{"formula": "Ta4PtSi", "sg": "P4/mcc", "xc": "DFT (r2SCAN)", "DOS at EF with SOC [per eV per atom]": 0.82, "E_coh (SOC) [eV/atom]": 7.18}